We ran GGA-PBEsol on Mg1 Ni2 O3 [Immm] and found that its conventional cell volume (12 atoms) is 108.4 Å³.
When H1 In1 Rb1 [R-3m] is calculated with r²SCAN, the conventional cell volume (hexagonal axes) is 517.3 Å³ and the number of formula units Z is 6.
We ran GGA-PBEsol on H1 I1 In1 [Immm] and found that its conventional cell volume (12 atoms) is 344.0 Å³.
When Al1 Ge1 N4 P1 [I212121] is calculated with r²SCAN, the conventional cell volume (28 atoms) is 287.0 Å³.
When As1 Ga1 In1 Sb1 [R3m] is calculated with GGA-PBEsol, the conventional cell volume (hexagonal axes, 12 atoms) is 340.4 Å³.
When SrBi2S4 [Pnma] is calculated with r2SCAN+rVV10, the conventional cell volume is 719.3 Å³ and the number of formula units Z is 4.
We ran SOGGA on Al1 Mg2 Zn1 [P63/mmc] and found that its conventional cell volume is 149.7 Å³ and its number of atoms in the cell is 8.
We ran SevenNet-l3i5 (machine-learned potential) on Co3 Ni2 Ru5 [Amm2] and found that its conventional cell volume is 251.4 Å³ and its number of atoms in the cell is 20.
We ran GGA-PBEsol on Cd1 O3 Pb1 [R-3] and found that its conventional cell volume (hexagonal axes, 30 atoms) is 418.4 Å³.
When Fe5 Pd7 Se8 [Pm] is calculated with r²SCAN, the conventional cell volume (Z = 1) is 332.2 Å³.
We ran BEEF-vdW on At1 I1 Pb1 [Cm] and found that its conventional cell volume (Z = 8) is 1194 Å³.
We ran PET-OMat-S (machine-learned potential) on Mo1 Si1 Zr1 [I4/mmm] and found that its conventional cell volume is 207.0 Å³ and its number of atoms in the cell is 12.